AlTe (space group Fm$\bar{3}$m), +1.5% uniaxial strain along [001] | PBEsol | density of states N(E) averaged over approximately E$_F$ ± 0.2 eV 0.438 states/eV per atom | ⟨v$_F$⟩ 9.870 10⁵ m/s | total energy per atom referenced to zero strain 1.442 meV/atom | uniaxial stress (+ tensile, − compressive) 1.449 GPa
C3H2AgN3O3 (space group P21/c, #14) | r²SCAN+rVV10 | valence-band hole effective mass at an angle of 2° to a 4.5 m_0 | hole effective mass along the b axis 32 m_0